Computed values

We ran DFT (r2SCAN) on D88 Zr₅Si₃ and found that its enthalpy of formation is -0.87 eV atom⁻¹. As measured, it has a formation enthalpy of -147 kcal/mol (hexagonal).
We ran DFT (PBEsol) on HfRuNiSi2 (I-4m2) and found that its C33 is 348.9 GPa, its C44 is 92.86 GPa, its polycrystalline Poisson's ratio ν (Hill average) is 0.299, its vL (polycrystal) is 5.958 km/s, its vt (polycrystal) is 3.190 km/s and its ΘD (elastic) is 439.0 K.
We ran r²SCAN+rVV10 on BeP₂O₆ (C222₁) and found that its static dielectric constant κ is 4.0.
When LiBe₂GaS₄ (I4̄2m) is calculated with r²SCAN, of the electrons alone, the index of refraction (n) is 2.212 and the birefringence Δn is 0.047.
We ran PET-OMat-S (machine-learned potential) on Tl2CdCl4 (I4/mmm) (remark: without LO-TO splitting) and found that its top zone-centre optical mode is 226 cm⁻¹.
We ran r²SCAN+rVV10 on MgV₂O₆ (C2) and found that its calculated density is 2.62 g/cc and its cohesive energy of the solid is 5.82 eV atom⁻¹.
When HfTaNb4 (P4/mmm) is calculated with isotropic Eliashberg theory in PBEsol, the superconducting transition temperature from isotropic Eliashberg theory is 17.9 K.
When ZnGeN2 (R-3m) (-3.6% biaxial strain in the (0001) plane, other dimensions held) is calculated with PBEsol+D3, the E_strained − E_unstrained is 52.19 meV per atom and the average in-plane stress (tensile positive) is -26.33 GPa.
We ran DFT (r2SCAN) on ScCoP (Pnma) (no spin) and found that its calculated density is 5.53 g/cc, its cohesive energy of the solid is 5.17 eV atom⁻¹ and its electronic DOS g(EF) is 0.747 per eV per atom.
We ran DFT (r2SCAN) on TiNbSe₄ (P2/m) and found that its atomic volume is 23.1 Å^3/atom.
When YScN₂ (P3m1) is calculated with DFT (PBEsol), the calculated density is 4.443 g/cc, the average nearest-neighbor distance is 2.173 angstrom, the lattice parameter a is 3.831 angstrom, the lattice parameter c is 4.759 angstrom and the mean distance between the scandium site and the 4 closest atoms is 2.193 angstrom.
When Na3As-type Li₃P (+1% biaxial strain in the (11-20) plane) is calculated with DFT (PBE), the hole effective mass mh* harmonically averaged over directions is 0.618 m_0.